DFT results

At the DFT (r2SCAN) level, monoclinic LiYSiO4 (space group No. 14) shows a calculated band gap of 5.87 eV. According to DFT (r2SCAN), orthorhombic CoMnGaCrN4 (space group No. 31) has a calculated band gap of 0.00 eV. According to hybrid DFT (HSE06), monoclinic Li3Lu(BO3)2 (space group No. 14) has a calculated band gap of 6.59 eV. According to DFT (r2SCAN), LaCu9Ag2 (space group R-3m) has a calculated band gap of 0.00 eV. At the hybrid DFT (HSE06) level, Mg3Se2S (space group Cc) shows a calculated band gap of 3.81 eV. At the hybrid DFT (HSE06) level, monoclinic Ba4ZrV3O12 (space group No. 5) shows a calculated band gap of 2.27 eV. At the DFT (r2SCAN) level, monoclinic SrGa2Al3 (space group No. 12) shows a calculated band gap of 0.00 eV. At the r2SCAN+rVV10 level, Cr2TaSe6 (space group C2/m) shows a calculated band gap of 0.00 eV.